## Mn2F5 (space group P-1)
PBE results
crystallographic density D_x: 3.52 g/cm³
energy relative to competing phases: -10 meV atom⁻¹
atomization energy per atom: 4.35 eV per atom
experimental value: Mn2F5 (phase not stated): density = 3.86 g/cm³ (powder, directly measured, not X-ray)

## Rb2PdCl6 (space group P-3m1)
r²SCAN+rVV10 results
crystallographic density D_x: 3.43 g/cm³
energy relative to competing phases: 47 meV atom⁻¹
atomization energy per atom: 3.00 eV per atom

## C2FeNa (space group Amm2)
r2SCAN results
crystallographic density D_x: 3.28 g/cm³
atomization energy per atom: 4.80 eV per atom
DOS(E_F): 0.198 per eV per atom

## CsPo2Tl (space group I4/mcm)
r²SCAN+rVV10 results
crystallographic density D_x: 7.55 g/cm³
atomization energy per atom: 2.57 eV per atom

## SnS2O7 (space group Cc)
PBE results
crystallographic density D_x: 2.58 g/cm³
atomization energy per atom: 4.37 eV per atom

## AlAuHf (space group P63mc), non-spin-polarized
r2SCAN results
crystallographic density D_x: 11.34 g/cm³
atomization energy per atom: 5.03 eV per atom

## As2BeCaZn (space group P-3m1)
r²SCAN+rVV10 results
crystallographic density D_x: 4.60 g/cm³
energy relative to competing phases: 23 meV atom⁻¹
atomization energy per atom: 3.54 eV per atom

## AuF7Ir (space group Imma)
PBE results
crystallographic density D_x: 4.41 g/cm³
energy relative to competing phases: 40 meV atom⁻¹
atomization energy per atom: 3.34 eV per atom

## Ba3Ag2Ge2Te (space group R-3m)
PBEsol results
crystallographic density D_x: 6.06 g/cm³
DOS(E_F): 0.83 per eV per atom

## Br6RaTh (space group C2/c)
r²SCAN+rVV10 results
crystallographic density D_x: 5.21 g/cm³
energy relative to competing phases: 49 meV atom⁻¹
atomization energy per atom: 4.24 eV per atom

## ClCr2IS2 (space group Pmm2)
r²SCAN+rVV10 results
crystallographic density D_x: 4.01 g/cm³
energy relative to competing phases: 16 meV atom⁻¹
atomization energy per atom: 3.81 eV per atom

## AgAlS4Si (space group I-4)
PBE results
crystallographic density D_x: 3.05 g/cm³
energy relative to competing phases: 19 meV atom⁻¹
atomization energy per atom: 3.96 eV per atom

## AlB2V3 (space group Pmmn)
r2SCAN results
crystallographic density D_x: 5.20 g/cm³
energy relative to competing phases: 93 meV atom⁻¹
atomization energy per atom: 5.63 eV per atom
DOS(E_F): 0.52 per eV per atom

## Ba3AlSnF5 (space group R3m)
r2SCAN results
crystallographic density D_x: 4.87 g/cm³
energy relative to competing phases: 45 meV atom⁻¹
atomization energy per atom: 4.93 eV per atom

## Cl3GeTl (space group P21/m)
r²SCAN+rVV10 results
crystallographic density D_x: 4.56 g/cm³
energy relative to competing phases: -30 meV atom⁻¹
atomization energy per atom: 3.17 eV per atom

## BeFHO (space group Ima2)
r2SCAN results
crystallographic density D_x: 1.95 g/cm³
energy relative to competing phases: 10 meV atom⁻¹
atomization energy per atom: 4.91 eV per atom

## Ba3GeSe (space group R3c)
r²SCAN+rVV10 results
crystallographic density D_x: 4.27 g/cm³
atomization energy per atom: 3.90 eV per atom

## Li2OsPt (space group P-6m2)
r2SCAN results
crystallographic density D_x: 12.22 g/cm³
energy relative to competing phases: 205 meV atom⁻¹
atomization energy per atom: 4.45 eV per atom
DOS(E_F): 0.44 per eV per atom

## Sc2IrPt (space group Fm-3m)
PBE results
crystallographic density D_x: 11.36 g/cm³
energy relative to competing phases: 21 meV atom⁻¹
atomization energy per atom: 6.38 eV per atom
DOS(E_F): 0.54 per eV per atom

## O3PSn (space group P-3)
r²SCAN+rVV10 results
crystallographic density D_x: 3.83 g/cm³
energy relative to competing phases: 86 meV atom⁻¹
atomization energy per atom: 5.01 eV per atom

## ScZrInN (space group P63mc)
r2SCAN results
crystallographic density D_x: 6.36 g/cm³
energy relative to competing phases: 8 meV atom⁻¹
atomization energy per atom: 5.54 eV per atom
DOS(E_F): 0.22 per eV per atom

## YPd2 (space group Imma)
PBE results
crystallographic density D_x: 8.28 g/cm³
energy relative to competing phases: 118 meV atom⁻¹
atomization energy per atom: 4.64 eV per atom
DOS(E_F): 0.55 per eV per atom

## Y3Mg2CoSi3 (space group Amm2)
r2SCAN results
crystallographic density D_x: 4.31 g/cm³
energy relative to competing phases: 65 meV atom⁻¹
atomization energy per atom: 4.44 eV per atom
DOS(E_F): 0.20 per eV per atom

## AsTeY (space group Pnma)
r²SCAN+rVV10 results
crystallographic density D_x: 6.42 g/cm³
energy relative to competing phases: -47 meV atom⁻¹
atomization energy per atom: 4.69 eV per atom